First-principles data

1. CoBO₃ in P1̄: r2SCAN+U electric field gradient Vzz at Co 13.9 ×10²¹ V/m², ηQ(Co) 0.09, Co NQCC (absolute value) 141 MHz, highest zero-field quadrupole resonance frequency of the Co nuclei 30.2 MHz, electric field gradient Vzz at B 2.75 ×10²¹ V/m², ηQ(B) 0.05
2. Mo₂W₃Nb₂ in R3̄m, (0001) surface plane, top layer Mo, then W: DFT-r2SCAN WF 3.99 eV
3. amorphous Al₀.₆Si₀.₄N₁.₁₃ on a GaN substrate: DFT-r2SCAN (remark: a learned potential made the glass) volumetric mass density of the gate dielectric 2.85 g/cm^3, ε∞ of the gate dielectric 4.01
4. AuIrV₆ in Pm3̄, neutral gold on the vanadium site (Au(V)), 32-atom cell: rev-vdW-DF2 mean density of states in a window of roughly ±0.4 eV centred on EF 1.052 states/eV per atom
5. SrNaSb in Pnma: DFT-HSE06 calculated minimum direct band gap 1.76 eV
6. BiPb₄ in P3̄m1: DFT-PBEsol mean density of states in a window of roughly ±0.2 eV centred on EF 0.573 states/eV per atom
7. Hg₃GeSe₄ in C2: HSE06+D3(BJ) (remark: without LO-TO splitting) highest Γ-point phonon frequency 312 1/cm
8. AgSc₂YN in P4/mmm: DFT-r2SCAN mean Bader basin volume V_Bader of Y 15.9 Å3, mean Bader basin volume V_Bader of Sc 12.7 Å3, mean Bader basin volume V_Bader of Ag 37.7 Å3, mean Bader basin volume V_Bader of N 15.1 Å3